First-principles data

Task: estimate the r2SCAN meta-GGA result for ScMg5Pd6 [P2/m].
Answer: Sc 3d PDOS at E$_F$ (states/eV/Sc atom) 0.77 and Pd 4d PDOS at E$_F$ (states/eV/Pd atom) 0.19

Q: What does r2SCAN meta-GGA give for Hf4CoGe [I422]?
A: The Hf 5d PDOS at E$_F$ (states/eV/Hf atom) is 0.79, the Co 3d PDOS at E$_F$ (states/eV/Co atom) is 0.45, the Ge 4s PDOS at E$_F$ (states/eV/Ge atom) is 0.006 and the Ge 4p PDOS at E$_F$ (states/eV/Ge atom) is 0.099.

Task: estimate the r2SCAN meta-GGA result for PdInTe [F-43m].
Answer: Pd 4d PDOS at E$_F$ (states/eV/Pd atom) 0.29, In 5s PDOS at E$_F$ (states/eV/In atom) 0.27, In 5p PDOS at E$_F$ (states/eV/In atom) 0.24, Te 5s PDOS at E$_F$ (states/eV/Te atom) 0.090 and Te 5p PDOS at E$_F$ (states/eV/Te atom) 0.42

Q: What does r2SCAN meta-GGA give for tetragonal FePd$_4$ [I4/m]?
A: The Fe 3d PDOS at E$_F$ (states/eV/Fe atom) is 1.34 and the Pd 4d PDOS at E$_F$ (states/eV/Pd atom) is 0.54.

Q: What does r2SCAN meta-GGA give for orthorhombic RhAu$_5$ [Amm2]?
A: The Rh 4d PDOS at E$_F$ (states/eV/Rh atom) is 1.46 and the Au 5d PDOS at E$_F$ (states/eV/Au atom) is 0.10.

Q: What does r2SCAN meta-GGA give for hexagonal CaAu$_2$Zn$_3$ [P6/mmm]?
A: The Ca 3d PDOS at E$_F$ (states/eV/Ca atom) is 0.50, the Au 5d PDOS at E$_F$ (states/eV/Au atom) is 0.064 and the Zn 3d PDOS at E$_F$ (states/eV/Zn atom) is 0.007.

Task: estimate the r2SCAN meta-GGA result for orthorhombic CaCuAs$_2$ [Cmcm].
Answer: Ca 3d PDOS at E$_F$ (states/eV/Ca atom) 0.13, Cu 3d PDOS at E$_F$ (states/eV/Cu atom) 0.13, As 4s PDOS at E$_F$ (states/eV/As atom) 0.032 and As 4p PDOS at E$_F$ (states/eV/As atom) 0.35

Q: What does r2SCAN meta-GGA give for TbRu2Si2 [I4/mmm, #139]?
A: The Tb 5d PDOS at E$_F$ (states/eV/Tb atom) is 0.53, the Ru 4d PDOS at E$_F$ (states/eV/Ru atom) is 0.48 and the Si 3p PDOS at E$_F$ (states/eV/Si atom) is 0.17.